First-principles data

Crystal, Space group, Theory, Result
Mo1 Nb5 Sb2, "P-4m2, No. 115", r2SCAN, Sb 5p orbital occupancy per atom 3.3; EF-referenced center of mass of the occupied Sb 5p partial DOS -4.57 eV
Bi2 S1 Sr4, "I4/mmm, No. 139", r²SCAN+rVV10, Bi 6s orbital occupancy per atom 1.8; occupied Bi 6s band center relative to the valence band maximum -9.73 eV; Bi 6p orbital occupancy per atom 4.9; occupied Bi 6p band center relative to the valence band maximum -1.18 eV; S 3p orbital occupancy per atom 5.4; occupied S 3p band center relative to the valence band maximum -3.82 eV
Cu1 Dy3 Se7 Si1, "P6₃, No. 173", r2SCAN, Dy 5d orbital occupancy per atom 1.8; Cu 3d orbital occupancy per atom 9.7; occupied Cu 3d band center relative to the valence band maximum -1.81 eV; Si 3p orbital occupancy per atom 2.3; Se 4p orbital occupancy per atom 4.6; occupied Se 4p band center relative to the valence band maximum -2.68 eV
Ir3 Sr2 Zn2, "C2/m, No. 12", r2SCAN, Ir 5d orbital occupancy per atom 8.3; EF-referenced center of mass of the occupied Ir 5d partial DOS -2.74 eV; Zn 3d orbital occupancy per atom 10; EF-referenced center of mass of the occupied Zn 3d partial DOS -7.22 eV